DFT results

Ba2Mg2SeS3 (Pmm2), +2% uniaxial strain along [001], other dimensions held by PBEsol => static k value 14.6
orthorhombic TaFeSe4 (Pmn21) by r2SCAN+rVV10 => E_f -0.63 eV atom⁻¹
monoclinic Nb3AgO8 (Cm) by r²SCAN => effective mass of electrons along the crystallographic b axis 0.69 m_e, me* at 12° from c 1.2 m_e, me* (12° from a*) 5.7 m_e
CaSc2Au2 (P4/mbm) by r²SCAN => bandwidth of hyperbolic dispersion 0.00 eV, mean interband ε″ (800–2500 nm) 33
(100) cubic CeSrKSbO6 surface (F-43m) by r²SCAN (remark: may be polar) => specific surface energy 1.12 J m⁻²
tetragonal ordered Cs0.5Rb0.5TlCl4 (I-4) by r2SCAN + SOC => spin splitting of the valence band 1 meV, conduction band spin-splitting energy 0.00 meV
tetragonal Co8Ir (I4/mmm), P = 8 GPa by PET-OMat-S (machine-learned potential) => atomic volume 10.3 Å^3/atom
orthorhombic ordered Zr0.75Ti0.25Ru (Pmmm) by r²SCAN => Zr 4d orbital occupancy per atom 2.9, normalized first moment of the occupied Zr 4d projected density of states about EF -3.03 eV, Ti 3d orbital occupancy per atom 2.7, normalized first moment of the occupied Ti 3d projected density of states about EF -2.56 eV, Ru 4d orbital occupancy per atom 7.4, normalized first moment of the occupied Ru 4d projected density of states about EF -2.85 eV